compound, space group, system, theory, remark, result
LiAgCu2O2, Ibam, -, r2SCAN, -, Ag 4d electron count per atom (filled states) 9.8; Ag 4d-band center vs. VBM (occupied states) -4.21 eV; Cu 3d electron count per atom (filled states) 9.6; Cu 3d-band center vs. VBM (occupied states) -2.08 eV; O 2p electron count per atom (filled states) 5.2; O 2p-band center vs. VBM (occupied states) -4.64 eV
Sc2N, Fd-3m, -, r2SCAN+rVV10, -, B0 115 GPa
La2Y3Si4, P21/c, -, r2SCAN, -, formation energy per atom -0.8 eV atom⁻¹
CaIr3Si7, R-3c, dilute Co impurity, r2SCAN, it replaces Ir, ΔH_sol at saturation 0.57 eV; volume change -6.0 Å³ per solute atom